Formula & Symmetry & Method & Result \\
\hline
SrAu$_{10}$Zn$_{2}$ & Fmmm & DFT-r2SCAN & EFG V$_{zz}$ (Sr) 1.95 ×10²¹ V/m²; Sr-site field-gradient asymmetry parameter 0.15; magnitude of e²qQ/h at the Sr site 14.4 MHz; maximum strontium nuclear quadrupole resonance (NQR) frequency 2.39 MHz; EFG V$_{zz}$ (Zn) 3.42 ×10²¹ V/m²; Zn-site field-gradient asymmetry parameter 0.30 \\
BaFePoO$_{6}$ & C2 & r²SCAN+U & EFG V$_{zz}$ (Ba) -9.48 ×10²¹ V/m²; Ba-site field-gradient asymmetry parameter 0.27; magnitude of e²qQ/h at the Ba site 54.1 MHz; maximum barium nuclear quadrupole resonance (NQR) frequency 27.4 MHz; EFG V$_{zz}$ (Fe) 0.59 ×10²¹ V/m²; Fe-site field-gradient asymmetry parameter 0.17 \\
FeNiPd$_{14}$ & Amm2 & DFT-r2SCAN & EFG V$_{zz}$ (Fe) -2.97 ×10²¹ V/m²; Fe-site field-gradient asymmetry parameter 0.12; EFG V$_{zz}$ (Ni) -2.48 ×10²¹ V/m²; Ni-site field-gradient asymmetry parameter 0.62; magnitude of e²qQ/h at the Ni site 9.71 MHz; maximum nickel nuclear quadrupole resonance (NQR) frequency 5.16 MHz \\
PdAg$_{7}$ & Fm-3m & DFT-r2SCAN & EFG V$_{zz}$ (Pd) 0.00 ×10²¹ V/m² \\
Ba$_{6}$Zn$_{2}$Ga & Fmmm & r²SCAN+rVV10 & EFG V$_{zz}$ (Zn) 0.35 ×10²¹ V/m²; Zn-site field-gradient asymmetry parameter 0.65; magnitude of e²qQ/h at the Zn site 1.02 MHz; maximum zinc nuclear quadrupole resonance (NQR) frequency 0.286 MHz; EFG V$_{zz}$ (Ga) -0.09 ×10²¹ V/m²; Ga-site field-gradient asymmetry parameter 0.33 \\
MoZn & P21/m & DFT-r2SCAN & EFG V$_{zz}$ (Mo) -5.82 ×10²¹ V/m²; Mo-site field-gradient asymmetry parameter 0.84; magnitude of e²qQ/h at the Mo site 3.09 MHz; maximum molybdenum nuclear quadrupole resonance (NQR) frequency 0.840 MHz; EFG V$_{zz}$ (Zn) -3.85 ×10²¹ V/m²; Zn-site field-gradient asymmetry parameter 0.98 \\
Sc$_{5}$HfZn$_{6}$ & Cmmm & DFT-r2SCAN & EFG V$_{zz}$ (Hf) 3.26 ×10²¹ V/m²; Hf-site field-gradient asymmetry parameter 0.34; magnitude of e²qQ/h at the Hf site 266 MHz; maximum hafnium nuclear quadrupole resonance (NQR) frequency 56.3 MHz \\
Cu(O2)(SeO3) & P21/c & DFT-r2SCAN & EFG V$_{zz}$ (Cu) -12.6 ×10²¹ V/m²; Cu-site field-gradient asymmetry parameter 0.19; magnitude of e²qQ/h at the Cu site 67.0 MHz; maximum copper nuclear quadrupole resonance (NQR) frequency 33.7 MHz; EFG V$_{zz}$ (Se) -34.4 ×10²¹ V/m²; Se-site field-gradient asymmetry parameter 0.27 \\
SnVCl$_{6}$ & P-31c & r²SCAN+U+rVV10 & EFG V$_{zz}$ (Sn) 1.32 ×10²¹ V/m²; Sn-site field-gradient asymmetry parameter 0.09; EFG V$_{zz}$ (V) 0.32 ×10²¹ V/m²; V-site field-gradient asymmetry parameter 0.06; magnitude of e²qQ/h at the V site 0.406 MHz; maximum vanadium nuclear quadrupole resonance (NQR) frequency 0.087 MHz \\
YPd$_{4}$Sn$_{6}$ & I-42m & DFT-r2SCAN & EFG V$_{zz}$ (Y) 3.23 ×10²¹ V/m²; Y-site field-gradient asymmetry parameter 0.01; EFG V$_{zz}$ (Pd) 1.36 ×10²¹ V/m²; Pd-site field-gradient asymmetry parameter 0.28; magnitude of e²qQ/h at the Pd site 21.8 MHz; maximum palladium nuclear quadrupole resonance (NQR) frequency 6.43 MHz \\
SrCoSn3 & I4mm & DFT-r2SCAN & EFG V$_{zz}$ (Sr) 1.05 ×10²¹ V/m²; Sr-site field-gradient asymmetry parameter 0.00; magnitude of e²qQ/h at the Sr site 7.71 MHz; maximum strontium nuclear quadrupole resonance (NQR) frequency 1.29 MHz; EFG V$_{zz}$ (Co) -1.20 ×10²¹ V/m²; Co-site field-gradient asymmetry parameter 0.00 \\
CsAgPS$_{3}$ & C2/m & r²SCAN+rVV10 & EFG V$_{zz}$ (Cs) 4.84 ×10²¹ V/m²; Cs-site field-gradient asymmetry parameter 0.84; magnitude of e²qQ/h at the Cs site 0.401 MHz; maximum cesium nuclear quadrupole resonance (NQR) frequency 0.079 MHz; EFG V$_{zz}$ (Ag) -22.9 ×10²¹ V/m²; Ag-site field-gradient asymmetry parameter 0.14 \\
Ta$_{5}$Nb$_{2}$Mn & Pbam & DFT-r2SCAN & EFG V$_{zz}$ (Nb) -0.81 ×10²¹ V/m²; Nb-site field-gradient asymmetry parameter 0.03; magnitude of e²qQ/h at the Nb site 6.27 MHz; maximum niobium nuclear quadrupole resonance (NQR) frequency 1.04 MHz; EFG V$_{zz}$ (Mn) 1.98 ×10²¹ V/m²; Mn-site field-gradient asymmetry parameter 0.63 \\
RbNaTeF$_{6}$ & P312 & DFT-r2SCAN & EFG V$_{zz}$ (Rb) -1.46 ×10²¹ V/m²; Rb-site field-gradient asymmetry parameter 0.00; magnitude of e²qQ/h at the Rb site 4.70 MHz; maximum rubidium nuclear quadrupole resonance (NQR) frequency 2.35 MHz; EFG V$_{zz}$ (Na) 0.48 ×10²¹ V/m²; Na-site field-gradient asymmetry parameter 0.00 \\
Gd$_{2}$ThP$_{3}$ & Immm & DFT-r2SCAN & EFG V$_{zz}$ (Gd) -0.62 ×10²¹ V/m²; Gd-site field-gradient asymmetry parameter 0.94; magnitude of e²qQ/h at the Gd site 19.1 MHz; maximum gadolinium nuclear quadrupole resonance (NQR) frequency 10.9 MHz; EFG V$_{zz}$ (Th) 2.33 ×10²¹ V/m²; Th-site field-gradient asymmetry parameter 0.51 \\
Rh3In3Sn & R-3m & DFT-r2SCAN & EFG V$_{zz}$ (Sn) 15.0 ×10²¹ V/m²; Sn-site field-gradient asymmetry parameter 0.00 \\